DFT results

- GdNbO3 in Pca21: HSE06, on the structure from r2SCAN, of the electrons alone, at long wavelengths birefringence in HSE06 0.880, refractive index in HSE06 2.618